Calculated properties

crystal  symmetry  system  theory  remark  result
strontium europium titanium oxide (SrEuTiO₄)  I4mm  -  r2SCAN  -  highest spin moment in any atom-centred sphere 6.57 Bohr magnetons
WP3O9  Cc  -  r2SCAN+U  -  principal EFG component V_zz at the W site 2.36 ×10²¹ V/m²; η of the EFG at W 0.88
elemental chlorine  Cmce  under 8 GPa pressure  HSE06+D3  -  lowest q = 0 optical phonon frequency ν_opt (minus sign if imaginary) 71.82 1/cm
manganese titanium sulfide (Mn₂TiS₄)  C2/m  -  r2SCAN  -  elastic stiffness C11 123 GPa; elastic stiffness C12 38.5 GPa; elastic stiffness C13 54.1 GPa; elastic stiffness C22 128 GPa; elastic stiffness C23 32.6 GPa; elastic stiffness C33 135 GPa
C1 Ga1 N1 Zr3  P3̄m1  -  r2SCAN  -  atomic volume 15 Å³ per atom
CaZnSe2  R-3m  -  WC  without LO-TO splitting  maximum zone-center phonon frequency (no LO-TO splitting) 220 1/cm
yttrium nickel nitride (Y₆Ni₂N)  P2₁/c  -  r2SCAN  -  principal EFG component V_zz at the Ni site 4.83 ×10²¹ V/m²; η of the EFG at Ni 0.73; modulus of the nickel nuclear quadrupole coupling e²Qq/h 18.9 MHz; highest ν_NQR(Ni) 10.3 MHz; principal EFG component V_zz at the N site -0.64 ×10²¹ V/m²; η of the EFG at N 0.27
O8 P1 V1 Y2  I4̄m2  electron carriers  HSE06 with spin–orbit coupling  -  maximum S²σ/τ at room temperature 5.1 ×10¹⁰ W/(m K² s); maximum S²σ/τ at 600 K 12 ×10¹⁰ W/(m K² s); maximum S²σ/τ at 900 K 15 ×10¹⁰ W/(m K² s)
BaMg5Ga3  Cmcm  (130) surface  r2SCAN  -  surface formation energy 0.7 J/m²
Al1 C1 N1 Si1  Pmc2₁  -  r2SCAN  -  magnetization M 0.0 μB per atom
Na2C2O4N8·3H2O  C2  -  r2SCAN  signs depend on the cell's orientation  lattice contribution to the linear electro-optic coefficient r41 1.39 pm/V; lattice contribution to the linear electro-optic coefficient r52 1.27 pm/V; lattice contribution to the linear electro-optic coefficient r61 -0.63 pm/V; lattice contribution to the linear electro-optic coefficient r43 -1.29 pm/V; lattice contribution to the linear electro-optic coefficient r22 -0.30 pm/V; lattice contribution to the linear electro-optic coefficient r63 0.40 pm/V
TiNbP  Pnma  -  r2SCAN  -  real part ε_1 of the complex permittivity for 633 nm light 1.3; optical dielectric constant (imaginary part, 633 nm) 23
C1 Si7  P4̄3m  free holes  r2SCAN with spin–orbit coupling  The undoped crystal's own electrons and holes change the coefficient by 10 μV/K or more up to 10²⁰ per cm³ at 300 K, up to 10²⁰ at 600 K and up to 10²⁰ at 900 K, and the second set's often at heavier doping and lower temperature too. Those values hang on the overlap, and on giving electrons and holes the same relaxation time. r2SCAN can close a real gap. HSE06 gives these bands a gap of 0.20 eV  thermoelectric power at 600 K and a carrier density of 1e+18 cm⁻³ 51 uV/K; thermoelectric power at 600 K and a carrier density of 1e+19 cm⁻³ 57 uV/K; thermoelectric power at 600 K and a carrier density of 1e+20 cm⁻³ 96 uV/K; thermoelectric power at 600 K and a carrier density of 1e+21 cm⁻³ 77 uV/K
SrGaSi  Pmmm  -  r2SCAN  -  reflectance at 450 nm 46 %; reflectance at 550 nm 36 %; reflectance at 633 nm 31 %; reflectance at 650 nm 32 %
B1 C1 V1 W1  Pmn2₁  1/1 superlattice  PET-OMat-S (machine-learned potential)  -  bulk elastic modulus 265 GPa
monoclinic zirconium(IV) oxide  P2₁/c  Nb–Si defect pair (NbZr–SiZr)  HSE06  shallow levels aren't counted  most positive stable charge state 2 e; min. stable charge state -3 e
amorphous Si52B37Sr11 oxide  -  -  r2SCAN  a learned potential made the glass  static k value 4.94
LaIr2GeAs  P4/nmm  -  r2SCAN  -  nearest-neighbour Ir–As distance 2.46 angstrom; nearest-neighbour Ir–Ge distance 2.50 angstrom; nearest-neighbour La–As distance 3.23 angstrom
corundum-type Mg₄Ta₂O₉  P3̄c1  -  G0W0 from r2SCAN (with r2SCAN's spin-orbit coupling added)  -  calculated smallest direct gap from G0W0 with spin-orbit coupling 6.94 eV; calculated energy of the minimum direct gap above E_g in G₀W₀ with SO coupling 0.00 eV
copper palladium oxide (CuPd₃O₄)  Cmmm  -  r2SCAN+rVV10  -  highest magnetic moment on any atom 0.53 Bohr magnetons; μ_0M 0.00 T; energy by which FM order is favored over the best competing order -10 meV per magnetic atom
Sm-Pd-In compound SmPdIn  P6̄2m  -  r2SCAN  4f moments left out  magnetization M 0.0 μB per atom
As2 S1 Te2  R3̄m  -  diffusion Monte Carlo on cohesion (with LDA's fixed nodes)  -  E_coh (DMC) 2.66 eV atom⁻¹
wurtzite aluminium nitride  P6₃mc  Ge–Zr defect pair (GeAl–ZrAl)  HSE06  the host may rearrange around Ge_Al–Zr_Al(-2)  pairing energy ((Ge_Al–Zr_Al)²⁻ from Ge_Al¹⁻ + Zr_Al¹⁻, energy cost of separating the pair) 1.28 eV
Cu1 Se7 Si1 Tb3  P6₃  Si-site Al (AlSi)  r2SCAN with HSE06 band edges  4f levels left out  transition level ε(1−/0) measured from the VBM 0.04 eV; transition level ε(1−/0) measured down from the CBM 2.31 eV
PrAl3(BO3)4  C2/c  -  r2SCAN  -  Pr 5d electron count per atom (filled states) 1.1; centre of gravity of the occupied Pr 5d states with respect to the top of the valence band -3.01 eV; Al 3p electron count per atom (filled states) 0.7; centre of gravity of the occupied Al 3p states with respect to the top of the valence band -4.63 eV; B 2p electron count per atom (filled states) 1.0; centre of gravity of the occupied B 2p states with respect to the top of the valence band -4.76 eV
strontium tungsten oxide (Sr₂WO₅)  Pnma  electron carriers  r2SCAN with spin–orbit coupling  -  maximum S²σ/τ at room temperature 19 ×10¹⁰ W/(m K² s); maximum S²σ/τ at 600 K 27 ×10¹⁰ W/(m K² s); maximum S²σ/τ at 900 K 29 ×10¹⁰ W/(m K² s)
Ge1 Pd1 S3  C2/m  at T = 300 K  r2SCAN+rVV10  -  median free path ℓ of the phonons that carry heat 74 nm; median heat-carrier speed 2.7 km/s; median τ_ph (heat carriers) 22 ps
Ca(VO)2(PO4)2  Fdd2  -  r2SCAN+U  -  E_above_hull 0.0 meV atom⁻¹; density 3.63 g/cm³
LaS(100)/Ru₂Si(001)  -  -  r2SCAN+rVV10  -  work of separation W_sep 2.44 J/m²; minimum atom–atom distance between film and substrate 2.41 angstrom; work function difference (LaS minus Ru₂Si) -2.62 eV
kullerudite (nickel diselenide)  -  (100) facet, 7.3 Å thick  r2SCAN  -  surface formation energy 0.8 J/m²
ordered Hf₀.₅Ti₁.₅N  P3̄m1  -  r2SCAN  metallic, and in good metals electrons carry most of the heat  K/μ 2.06; longitudinal wave speed c_L 6.33 km/s; transverse elastic wave velocity v_t 3.44 km/s; mean acoustic wave velocity 3.83 km/s; Debye temp. 483 K; lower limit of lattice thermal conductivity 1.3 W m⁻¹ K⁻¹
lithium cerium uranium selenide (LiCeUSe₄)  Imma  -  r2SCAN+rVV10  -  E_above_hull 92 meV atom⁻¹; cohesive energy per atom 4.95 eV atom⁻¹; density 5.55 g/cm³